Calculated properties

According to r²SCAN+rVV10, Sr₂InN [P2₁/m] has a cell volume V of 217.4 Å³, a number of formula units Z of 2 and a volume per atom of 27.18 Å³.
According to r²SCAN, AlMoO₃ [P2₁/m] has a cell volume (10 atoms) of 110.4 Å³.
According to r²SCAN, KLiSiF₆ [P312] has a volume of the conventional unit cell of 121.8 Å³ and a number of atoms in the cell of 9.
At the r²SCAN+D3(BJ) level, InAlBSb3 [Cm] shows a cell volume of 640.8 Å³ and a number of formula units Z of 4.
According to r²SCAN, Pt₄Hg [R-3m] has a volume of the unit cell (hexagonal axes) of 242.6 Å³ and a number of atoms in the cell of 15.
At the r²SCAN level, Y₂Re₃Ru [Cmcm] shows a unit cell volume (Z = 4) of 440.4 Å³ and a volume per atom of 18.35 Å³.
According to PET-OMat-S (machine-learned potential), Sr₂ZrTiO₆ [I4/m] has a cell volume V of 264.1 Å³, a number of atoms in the cell of 20 and a volume per atom of 13.20 Å³.
At the PBEsol level, MgHg4S4Se [R3m] shows a unit cell volume (hexagonal axes) of 767.4 Å³ and a number of formula units Z of 3.
At the r²SCAN+rVV10 level, Ag₂FeCl₄ [Cmmm] shows a conventional cell volume (14 atoms) of 317.7 Å³.
At the WC level, TeO₃ [P6₃22] shows a volume of the conventional unit cell of 87.53 Å³, a number of formula units Z of 2 and a volume per atom of 10.94 Å³.
According to optPBE-vdW, CaIrIn₂ [Cmcm] has a unit cell volume of 368.5 Å³ and a number of formula units Z of 4.
At the r²SCAN+D3(BJ) level, Ba₆PtAg [Amm2] shows a cell volume of 737.4 Å³, a number of atoms in the cell of 16 and a volume per atom of 46.08 Å³.
At the r²SCAN level, Ni₂ZnSi [P2₁/m] shows a cell volume V of 92.48 Å³ and a number of atoms in the cell of 8.
At the GFN1-xTB (tight binding) level, SnSi₃ [Cm] shows a unit cell volume (16 atoms) of 385.3 Å³.
According to r²SCAN, FeSi₆P₄ [P1] has a conventional cell volume of 183.1 Å³ and a number of formula units Z of 1.
According to PET-OMat-S (machine-learned potential), Mo₃Si₂ [P4/mbm] has a volume of the unit cell of 144.5 Å³ and a number of atoms in the cell of 10.
According to MEAM (force field), Fe₄Ni [R-3m] has a volume of the conventional unit cell (hexagonal axes, 15 atoms) of 174.8 Å³.
According to HSE06, KBrF₆ [R-3m] has a unit cell volume (hexagonal axes, 24 atoms) of 384.0 Å³.
At the PET-OMat-S+D3(BJ) (machine-learned potential) level, Al₃TeSe₂ [C2/m] shows a cell volume (Z = 4) of 638.5 Å³ and a volume per atom of 26.60 Å³.
At the GFN1-xTB (tight binding) level, NbTiS4 [P-6m2] shows a conventional cell volume (Z = 1) of 98.51 Å³.
At the r²SCAN level, CdSiCl6 [R-3] shows a unit cell volume (hexagonal axes, Z = 3) of 534.6 Å³ and a volume per atom of 22.28 Å³.
At the r²SCAN level, MgS [Cmc2₁] shows a unit-cell volume (Z = 4) of 180.6 Å³.
At the r²SCAN level, Li2AgAl [F-43m] shows a unit cell volume of 246.9 Å³ and a number of atoms in the cell of 16.
According to r²SCAN+rVV10, SnBrCl [Pnma] has a cell volume V (12 atoms) of 340.7 Å³.
According to r²SCAN, CaSbS₂Br [Pnma] has a cell volume V of 517.4 Å³ and a number of formula units Z of 4.
At the r²SCAN level, Mg₅CdSe₆ [C2/m] shows a conventional cell volume (Z = 2) of 501.2 Å³ and a volume per atom of 20.88 Å³.
At the r²SCAN level, PrMg₅ [P6/mmm] shows a unit-cell volume of 154.0 Å³, a number of atoms in the cell of 6 and a volume per atom of 25.67 Å³.
According to vdW-DF, SrCa₃Mg₆Ga₂ [R3m] has a volume of the unit cell (hexagonal axes) of 993.8 Å³ and a number of formula units Z of 3.
At the r²SCAN+rVV10 level, CsKBe₂V₂O₈ [P-3m1] shows a cell volume of 207.2 Å³ and a number of formula units Z of 1.
At the LDA level, Y₂Co₅As₂ [P4/mmm] shows a unit cell volume (9 atoms) of 126.8 Å³.
At the PET-OMat-S (machine-learned potential) level, SrAu₂ZnGa [F222] shows a unit-cell volume (20 atoms) of 445.7 Å³.
According to r²SCAN, Hf₂Ir [I4/mcm] has a unit-cell volume (Z = 4) of 236.9 Å³.